Simulation summary

compound, symmetry, case, functional, remark, result, experimental value
tetragonal aluminum arsenide (AlAs), P4_2/mnm, -, r2SCAN meta-GGA, -, electron eff. mass (ab plane) 0.28 m_e; electron effective mass along the c axis 0.39 m_e, "AlAs (F-43m): electron mass = 0.71 m_e (density-of-states, X minimum); AlAs (zincblende, F-43m): electron mass = 0.35 m_e (X minimum)"
La3Bi5O8I4Cl4, P4mm, -, r2SCAN+rVV10, -, G 27 GPa; modulus of elasticity in tension 67 GPa, -
hexagonal CNZr2, P6_3/mmc, -, r2SCAN meta-GGA, -, net spin moment 0.00 μB/atom, -
tetragonal B2CO, P-4m2, -, r2SCAN meta-GGA, -, bulk modulus B_0 302 GPa, -
AgGa5, Cmmm, -, r2SCAN meta-GGA, -, reflectivity for light of wavelength 450 nm 89 %; reflectivity for light of wavelength 550 nm 89 %; reflectivity for light of wavelength 633 nm 89 %; reflectivity for light of wavelength 650 nm 89 %, -
cubic Co2CuNb, Fm-3m, "(001) in-plane biaxial strain of +1.5%, no out-of-plane cell relaxation", PET-OMAD-S (machine-learned potential), -, frequency of the lowest Γ-point optical mode (negative values denote imaginary frequencies) 182.5 cm^-1, -
orthorhombic Ag2Br5ClNa4, Cmmm, -, r2SCAN meta-GGA, -, average electronic part of the relative permittivity 3.344; directionally averaged long-wavelength refractive index 1.829, -
amorphous (Al2O3)0.575(SiO2)0.425, -, -, r2SCAN with HSE06's shift, a learned potential made the glass, theoretical optical gap E_opt from Tauc extrapolation 5.889 eV; refractive index at 633 nm 1.625, -
ZrSi2, Cmcm, dilute W solute, r2SCAN meta-GGA, it replaces Zr, solution energy referenced to the solute chemical potential at saturation 1.88 eV; ΔV on adding the solute -8.3 Å³ per solute atom, -
tetragonal Cl4F2PtRb2, I4/mmm, -, r2SCAN+rVV10 shifted to the HSE06 gap, -, real part of the refractive index at 589 nm with the electric field perpendicular to c 1.93; RI at 589 nm (along c) 1.70, -
CdSb2, I4122, "+1.5% biaxial strain in the (110) plane, other dimensions held", HSE06 hybrid DFT, -, theoretical band gap E_g 0.28 eV, -
orthorhombic GeY, Pnma, -, r2SCAN meta-GGA, -, average Bader charge of Y 1.52 e; average Bader charge of Ge -1.52 e, -
triclinic Cu2Mn3NiO24P6, P1, -, r2SCAN+U, -, E_hull 64 meV per atom; density 3.72 g/cc, -
orthorhombic CaFeOSe, Pnma, -, "HSE06, on the structure from r2SCAN, of the electrons alone, at long wavelengths", -, birefringence δ 0.136; refraction index 2.215, -
monoclinic CaClI, C2/m, P = 0.5 GPa, HSE06+D3, -, theoretical band gap E_g 5.32 eV, -
PbC2O4·2H2O, Pnma, -, r2SCAN+rVV10, -, 6s-projected electron count per Pb site in the occupied bands 1.9; centroid of the occupied Pb 6s PDOS (E_VBM = 0) -5.24 eV; 6p-projected electron count per Pb site in the occupied bands 0.9; centroid of the occupied Pb 6p PDOS (E_VBM = 0) -4.22 eV; 1s-projected electron count per H site in the occupied bands 0.4; centroid of the occupied H 1s PDOS (E_VBM = 0) -7.44 eV, -
orthorhombic CePo3Yb, Cmcm, -, r2SCAN+rVV10, -, DOS at the Fermi level 1.19 per eV per atom, -
monoclinic Cl6CuRe, C2/m, -, r2SCAN+rVV10, -, theoretical width of the forbidden gap in the insulating spin sub-band 2.16 eV, -
rhombohedral FSiSr, R-3m, -, HSE06 hybrid DFT, -, theoretical E_g (direct) 2.00 eV; theoretical band gap with SOC 1.51 eV, -
orthorhombic Se3UV, Pnma, -, r2SCAN meta-GGA, -, G 36.5 GPa; modulus of elasticity in tension 94.1 GPa; Poisson ratio 0.29; density 7.72 g/cc; bulk modulus 71.8 GPa; universal elastic anisotropy index 0.72, -
Na4PdTi3S8, Pm, -, HSE06 hybrid DFT, -, theoretical band gap E_g 0.30 eV, -
CeGdAs, I4/mmm, -, r2SCAN meta-GGA, -, partial DOS of Ce 5d states at E_F per eV and Ce atom 0.52; partial DOS of Ce 4f states at E_F per eV and Ce atom 1.86; partial DOS of Gd 5d states at E_F per eV and Gd atom 0.41; partial DOS of Gd 4f states at E_F per eV and Gd atom 0.027; partial DOS of As 4s states at E_F per eV and As atom 0.006; partial DOS of As 4p states at E_F per eV and As atom 0.048, -
chromium germanium carbide MAX phase, -, -, PBE+D3, -, C33 366 GPa; C44 108 GPa; C66 85.7 GPa, -
Co2SiO4, Pnma, -, r2SCAN+rVV10, -, heat of formation -1.96 eV per atom, "formation enthalpy = -1398.7 kJ/mol (orthorhombic, 298 K)"